Compound  Symmetry  Functional  Result
BeGeN₂  P-4m2  HSE06  unit cell volume (Z = 1) 36.56 Å³
InAl2P2Sb  Imm2  PET-OMat-S+D3(BJ) (machine-learned potential)  unit cell volume 291.9 Å³; number of atoms in the cell 12; volume per atom 24.33 Å³
CaAg₂O₄  I4₁/a  SevenNet-l3i5 (machine-learned potential)  unit cell volume (Z = 4) 372.9 Å³
Pb₄MgSe₂Te₃  I4mm  PET-OMat-S (machine-learned potential)  unit cell volume 637.0 Å³; number of atoms in the cell 20; volume per atom 31.85 Å³
Li₂H₂SbCl  Pm  PET-OMat-S (machine-learned potential)  unit cell volume (Z = 1) 114.6 Å³
Ca₂Mg₂SiGe  Pmc2₁  r²SCAN  unit cell volume (12 atoms) 275.4 Å³
BaBr3  P-1  r2SCAN+rVV10  unit cell volume (8 atoms) 280.2 Å³; volume per atom 35.02 Å³
ErBiO3  R3c  r²SCAN  unit cell volume (hexagonal axes) 464.4 Å³; number of formula units Z 6
TaAl  C2/m  MACE-MPA-0 (machine-learned potential)  unit cell volume (Z = 4) 134.3 Å³
HfSe  Cmcm  r²SCAN  unit cell volume (Z = 4) 152.8 Å³; volume per atom 19.10 Å³
K₂TlCl₃  Immm  r2SCAN+SOC  unit cell volume 381.8 Å³; number of formula units Z 2
CdSTe4  Pmn21  MACE-MPA-0 (machine-learned potential)  unit cell volume (Z = 2) 394.0 Å³; volume per atom 32.84 Å³
MgZn₇S₆O₂  P3m1  r²SCAN  unit cell volume 281.2 Å³; number of formula units Z 1
Ti₂Cd  I4/mmm  PBEsol  unit cell volume (Z = 2) 105.6 Å³
Ti₃SbH₃  Pm-3n  r²SCAN  unit cell volume 153.2 Å³; number of atoms in the cell 14
Na2GeO3  Cmc21  MACE-MPA-0 (machine-learned potential)  unit cell volume 347.4 Å³; number of atoms in the cell 24; volume per atom 14.47 Å³
CsLiTeCl₆  P312  LDA  unit cell volume 272.8 Å³; number of formula units Z 1; volume per atom 30.31 Å³
Pt₃Si  I4/mcm  LDA  unit cell volume 228.0 Å³; number of formula units Z 4
B1 argentous fluoride  -  PBEsol+SOC  unit cell volume 116.2 Å³; number of formula units Z 4
MgCd₂Hg₂Se₅  I-4m2  PET-OMat-S (machine-learned potential)  unit cell volume 593.0 Å³; number of formula units Z 2
Cs₃MnCl₅  I4/mcm  PBEsol  unit cell volume (36 atoms) 1211 Å³
ZrZn₆  Fm-3m  r²SCAN  unit cell volume 509.2 Å³; number of atoms in the cell 28
antifluorite dilithium sulfide  Fm-3m  HSEsol  unit cell volume (Z = 4) 179.5 Å³
Hf₃NbO₈  P-4m2  PBE  unit cell volume 133.2 Å³; number of formula units Z 1; volume per atom 11.10 Å³
SrIn₂P₂  P6₃/mmc  r2SCAN+rVV10  unit cell volume (10 atoms) 260.6 Å³; volume per atom 26.06 Å³
Pt₂CuGa  P4/mmm  WC  unit cell volume (Z = 1) 55.81 Å³
In₂Te  Cmcm  PET-OMAD-S (machine-learned potential)  unit cell volume (Z = 4) 348.8 Å³
Pb₂CdSeTe₂  C2/m  r²SCAN  unit cell volume (24 atoms) 747.7 Å³
Zr3Ta2N6  R-3m  r²SCAN  unit cell volume (hexagonal axes) 409.2 Å³; number of formula units Z 3
rhombohedral lithium metaniobate  R3c  PBEsol  unit cell volume (hexagonal axes, Z = 6) 315.2 Å³
Be₃CdZn₂S₆  P3m1  r²SCAN  unit cell volume (Z = 1) 213.7 Å³
yttrium dichloride  P6₃/mmc  PBEsol  unit cell volume 315.6 Å³; number of formula units Z 4; volume per atom 26.30 Å³